formula; space group; method; bulk resistivity times mean free path along the axis where the product is largest [×10⁻¹⁶ Ω m²]
tetragonal Ti4MoIn3; No. 123; r2SCAN; 90.6